Calculated properties

[r2SCAN+rVV10] BaAgP in P63/mmc: density = 5.95 g/cm³, energy above competing phases = -63 meV/atom, cohesive energy = 3.87 eV/atom
[HSE06] AlSbO3 in Pcca: volume = 13 Å³/atom
[PET-OMat-S (machine-learned potential)] Ta10W in C2/m: bulk modulus = 191 GPa
[r2SCAN] PdPtSnY in No. 216: electrons per atom (filled shells, Y 4d) = 2.1, band centre from the Fermi level (filled shells, Y 4d) = -3.18 eV, electrons per atom (filled shells, Pd 4d) = 9.4, band centre from the Fermi level (filled shells, Pd 4d) = -3.14 eV, electrons per atom (filled shells, Pt 5d) = 9.0, band centre from the Fermi level (filled shells, Pt 5d) = -3.41 eV